Simulation summary

crystal	space group	case	theory	remark	result
orthorhombic trisodium phosphate (Na₃PO₄)	Cmcm, orthorhombic	-	r2SCAN+rVV10	-	energy above the convex hull of competing phases 34 meV per atom
Ba2Pt9B6	P6/mmm	-	r2SCAN, for the best-conducting or the mean polarisation	above a zero of ε1 at 0.69 eV that is too damped to count	lowest plasmon energy (best-conducting or mean polarization) 12.81 eV
cubic NiGeSe	P2₁3, cubic	-	HSE06	-	calculated band gap 0.00 eV
Na2MnCl4	Pbam	(010) surface, 12.0 Å film	PBE	-	magnetization M 0.71 μB per atom